Simulation summary

- Tl3AlF6 (thallium hexafluoroaluminate) (R-3, rhombohedral): AFQMC on the volume (against r2SCAN+rVV10) AFQMC volume correction 4.1 %
- Na2LiAlF6 (P21/c): AFQMC on the volume (against r2SCAN) AFQMC volume correction 0.5 %